Simulation summary

- Cu2SiTe3 (space group Cc, No. 9): HSE06 with spin-orbit coupling excess of the least direct gap over the band gap by HSE06 with spin-orbit coupling 0.13 eV, narrowing of HSE06's band gap by spin-orbit coupling 0.20 eV